DFT results

Compound, Symmetry, Theory, Result
Mn2B, "Fddd, #70", PBEsol, cell volume (Z = 16) 408.5 Å³; volume per atom 8.510 Å³
Mo11Ta2As4, "C2/m, #12", r2SCAN, cell volume 562.4 Å³; number of atoms in the cell 34
SiSn, "Fm-3m, #225", WC, cell volume (8 atoms) 174.4 Å³
Ti3ScN4, "P6_3/mmc, #194", MACE-MPA-0 (machine-learned potential), cell volume 159.0 Å³; number of atoms in the cell 16; volume per atom 9.939 Å³